Computed values

hafnium palladium aluminum antimonide (Hf2Pd2AlSb) (space group I-42d), vacant Sb site (Va_Sb), in the growth that favours it most by r2SCAN with HSE06 band edges -> formation energy with Fermi level at valence band top (charge +1) 3.13 eV, formation energy with Fermi level at valence band top (charge 0) 3.55 eV
ordered Mg0.5Cd0.5SiP2 (space group I-4), vacant Si site (Va_Si), site 2d at 0 0.5 0.75, in the growth that favours it most by r2SCAN with HSE06 band edges (remark: further charges may be stable) -> formation energy with Fermi level at valence band top (charge -4) 10.73 eV